When a calcium oxide (100)/thallium chloride (100) heterostructure is calculated with r2SCAN+rVV10 with HSE06 band edges, the valence-band edge of CaO above that of TlCl is -0.25 eV and the conduction-band edge of CaO above that of TlCl is 2.80 eV.

Experiment gives undoped ZnSnO3 (R3c) a band gap of 3.4 eV. When Si substituting for Sn in LiNbO3-type ZnSnO3 (space group R3c) (1 in 8) is calculated with HSE06 hybrid DFT, the theoretical widest band gap in the vicinity of the Fermi level is 3.115 eV and the theoretical energy separation between the highest filled and lowest empty states is 3.115 eV.